DFT results

compound	symmetry	case	method	remark	result
ScPdPtAg	Pmmm	-	r2SCAN	-	calculated E<sub>gap</sub> with SO coupling 0.00 eV
monoclinic HfO<sub>2</sub>	P2<sub>1</sub>/c	Ca<sub>Hf</sub>-Sc<sub>Hf</sub> associate	HSE06	the host may rearrange around Ca_Hf–Sc_Hf(-1); the host may rearrange around Ca_Hf(0)	binding energy for Ca<sub>Hf</sub><sup>0</sup> + Sc<sub>Hf</sub><sup>-</sup> ⇌ (Ca<sub>Hf</sub>–Sc<sub>Hf</sub>)<sup>-</sup> (> 0 is attractive) 0.47 eV
Fr<sub>2</sub>LiDyI<sub>6</sub>	Fm-3m	-	r2SCAN+rVV10	-	shortest Li–I distance 2.95 Å; shortest Dy–I distance 3.00 Å; shortest Fr–I distance 4.20 Å
CaHgBr<sub>2</sub>	R-3m	-	LDA	-	calculated band gap 2.54 eV
InGeAsS	P3m1	at 600 K	r2SCAN+rVV10	-	median phonon MFP for thermal transport 32 nm; median group velocity of heat-carrying phonons 2.1 km/s; thermal-conductivity-weighted median phonon lifetime 14 ps
Y<sub>2</sub>MgAl	Fm-3m	-	r2SCAN	-	E<sub>form</sub> -0.32 eV per atom
ordered Al<sub>0.8</sub>Ga<sub>0.2</sub>As	I-4	-	HSE06	-	calculated direct band gap 2.567 eV
WRuCu<sub>2</sub>	Cmcm	-	PET-MAD-S 1.6 (machine-learned potential)	-	cell volume per atom 13.2 Å^3/atom
CsMgP<sub>7</sub>	P2<sub>1</sub>2<sub>1</sub>2<sub>1</sub>	-	r2SCAN+rVV10	-	cell volume per atom 27.3 Å^3/atom
BaZr<sub>2</sub>Bi<sub>2</sub>	I4/mmm	-	r2SCAN+rVV10	-	plasma frequency ω<sub>p</sub> 1.94 eV; v<sub>F</sub>,rms 2.87 ×10⁵ m/s; ρλ 40.6 ×10⁻¹⁶ Ω m²; lowest plasma frequency ω<sub>p</sub> 1.52 eV; maximum Drude plasma frequency 2.12 eV; resistivity × MFP along the best axis 34.3 ×10⁻¹⁶ Ω m²
AgIn<sub>3</sub>P<sub>2</sub>Te<sub>2</sub>	P-4m2	electron carriers	HSE06+SOC	-	Seebeck coefficient (1e+18 cm⁻³ doping, 300 K) -177 μV/K; Seebeck coefficient (1e+19 cm⁻³ doping, 300 K) -57 μV/K
tetragonal YNbO<sub>4</sub>	I4<sub>1</sub>/a	V<sub>Y</sub>	r2SCAN with HSE06 band edges	further charges may be stable	ε(2+/+) − E<sub>v</sub> 1.23 eV; E<sub>c</sub> − ε(2+/+) 4.23 eV; ε(+/-) − E<sub>v</sub> 1.28 eV; E<sub>c</sub> − ε(+/-) 4.18 eV; ε(-/2-) − E<sub>v</sub> 1.28 eV; E<sub>c</sub> − ε(-/2-) 4.17 eV